Simulation summary

YCuIn in P-62m was studied in r2SCAN meta-GGA, where its magnetic moment per formula unit equals 0.00 μB.